Calculations on LaSc3InN5 (P1) with r2SCAN yield a formation energy of -1.56 eV atom⁻¹.